{"compound": "InNd3S6", "space_group": "Pnnm, orthorhombic", "system": "(110)-oriented surface", "method": "r2SCAN+rVV10", "surface energy γ [J m⁻²]": 0.91}
{"compound": "C3Cr6GaLiMg", "space_group": "P2/m, monoclinic", "system": "(001)-oriented surface", "method": "r2SCAN", "surface energy γ [J m⁻²]": 0.54}